Calculations on NiCaO3 [P6_3mc, no. 186] with HSE06 yield an electronic permittivity of 5.37, a refractive index of 2.32, a birefringence of 0.753, a reflectance below the gap of 0.158 and an electronic polarisability of 7.95 Å³ per formula unit.

Calculations on Ta2AlLaO8 [Cmmm, no. 65] with GGA-PBEsol yield a computed band gap of 2.57 eV.

With GGA-PBEsol, we obtain for PbAl8 [I4/mmm, no. 139] a density of states within about 0.2 eV of the Fermi level of 0.416 states/eV per atom.

Calculations on Ag3GeP7 [P2_1/m, no. 11] with r²SCAN yield a shear modulus of 37.2 GPa, a Young's modulus of 95.8 GPa, a Poisson ratio of 0.29, a density of 4.82 g/cm³, a hydrostatic bulk modulus of 75.6 GPa and a universal anisotropy index of 1.2.

With r2SCAN+rVV10 with HSE06 band edges, we obtain for an antimony dopant on a tellurium site in molybdenum ditelluride (MoTe2) [P-6m2, no. 187] (2h site at (1/3, 2/3, 0.08), under growth conditions most favorable to the defect) (remark: further charges may be stable) a formation energy with Fermi level at valence band top (charge 0) of 1.16 eV and a formation energy with Fermi level at valence band top (charge -1) of 1.29 eV.

Calculations on MnYb2S4 [Fd-3m, no. 227] with HSE06 yield a computed least direct gap of 1.81 eV.

Calculations on Au4Mg3Ca [P4/mmm, no. 123] with r²SCAN yield a states at the Fermi level per eV per atom of its element (Ca 3d) of 0.38 and a states at the Fermi level per eV per atom of its element (Au 5d) of 0.046.

With r²SCAN, we obtain for Pd2TiSb [P4/mmm] a permittivity at 633 nm (ε1) of 7.9 and a permittivity at 633 nm (ε2) of 15.

Calculations on VNpSr2O6 [P2_1/c, no. 14] with r2SCAN+U yield an energy of formation of -3.14 eV/atom.

Calculations on CaMg3Se4 [Cm] (at 1 GPa) with r²SCAN yield a lowest optical phonon at the zone centre (negative if imaginary) of 69.97 cm⁻¹, a mean electronic relative permittivity of 4.589 and a long-wavelength refractive index (mean over directions) of 2.142.

With r²SCAN, we obtain for ThSiPO2N3 [P2_1/c, no. 14] a shear modulus of 88 GPa and a Young's modulus of 225 GPa.

With r²SCAN, we obtain for AlCr8Nb2Hf [R3m, no. 160] an interband ε2 (3 eV) of 21 and an interband ε2 (5 eV) of 11.

With HSE06, we obtain for NiPbRb2F6 [Fm-3m, no. 225] a sizes of the largest moments within atomic spheres (Ni) of 1.75 μB.

With PBE0, we obtain for Ba2NaO6Br [Fm-3m, no. 225] a computed band gap of 3.29 eV.

Calculations on a cubic Sc4C3(110)/rhombohedral BaTiO3(11-20) junction with r2SCAN+rVV10 with HSE06 band edges yield a valence offset (film less substrate) of 3.83 eV and a conduction offset (film less substrate) of 1.13 eV.

Calculations on Ca3Mg3Zn2 [P-62m] with r²SCAN yield an energy of formation of -0.12 eV/atom.

Calculations on NiMg2La [Cmcm, no. 63] with r²SCAN yield a rms displacement along one axis at 0 K (La) of 0.041 Å, a rms displacement along one axis at 0 K (Mg) of 0.060 Å and a rms displacement along one axis at 0 K (Ni) of 0.054 Å.

With r²SCAN, we obtain for a (0001)-oriented surface of molybdenum(III) oxide (Mo2O3) [R-3c, no. 167] a work function of 4.61 eV.

With RPBE, we obtain for a (10-14)-oriented ordered Hf0.5Ti0.5C surface [R-3m, no. 166] an adsorption energy of O by RPBE of -0.02 eV.

With r²SCAN, we obtain for IrMgBiO6 [P-31c, no. 163] a distance to the next valence band of its spin of 0.05 eV.

Calculations on Ti3NbAl12 [Im-3m] with rev-vdW-DF2 yield an energy of formation of -0.35 eV/atom.

With GGA-PBEsol, we obtain for tetragonal CuSrO2 (under biaxial strain of -0.8% in the (001) plane) a volume of 12.9 Å³/atom.

With r2SCAN+rVV10, we obtain for HgSrKSb [F-43m, no. 216] a mean Bader basin volume (K) of 19.9 Å³, a mean Bader basin volume (Sr) of 21.7 Å³, a mean Bader basin volume (Hg) of 37.1 Å³ and a mean Bader basin volume (Sb) of 50.8 Å³.

Calculations on InZr2N MAX phase with HSE06 yield a computed band gap of 0.00 eV.